ScF3 (space group Pm-3m), (100) surface, terminated by a half-occupied layer of F, with ScF2 beneath, from the bulk band edges; HSE06; surface EA 3.39 eV
SrTe3 (space group P-421m), (100) surface, 7.8 Å film; HISS; surface EA 3.92 eV
CuAlCOCl4 (space group P-1), (001) surface, Cl-terminated, with Cl and CuAlCO beneath, from the bulk band edges; r2SCAN+rVV10; surface EA 3.64 eV
orthorhombic CaTa2O6, (010) surface, terminated by a half-occupied layer of CaO2, with O beneath, from the bulk band edges; r2SCAN; surface EA 3.07 eV